First-principles data

r2SCAN+U gives V$_{3}$W(PO$_{4}$)$_{6}$ [P1] a net moment of 3.00 μB/formula unit. PBEsol gives Au$_{3}$Co$_{2}$NiO$_{6}$ [C2/m] (remark: not the ground state) a net moment of 0.91 μB/formula unit. r2SCAN+rVV10 predicts that Cu$_{2}$ZnGeSe$_{4}$ [I$\bar{4}$] has a net moment of 0.00 μB/formula unit. PBEsol predicts that HfRe [Pm$\bar{3}$m] has a net moment of 0.00 μB/formula unit.